Calculated properties

| Crystal | Space group | Case | Theory | Result |
|---|---|---|---|---|
| sinoite (disilicon dinitride oxide) | - | (100) surface plane, half a plane of O termination above Si | r²SCAN | shift of the outer O atoms toward the vacuum, relative to the slab midplane 0.08 Å |
| Ag(111) coating on TiC(001) | - | - | r2SCAN+rVV10 | interfacial work of separation 1.66 J/m^2; work of adhesion Wad (at most 2γ_metal) 1.66 J/m^2; θc 70 °; vertical distance across the interface 2.33 Å |
| tetragonal AlNaTe₂ | I-42d, tetragonal | - | GGA-PBEsol | formation energy from the elements -0.62 eV/atom |
| trigonal NpZn₂Ba₃O₉ | P-3m1, trigonal | - | r²SCAN | spontaneous magnetization 0.055 T; electron spin polarisation at εF -94 % |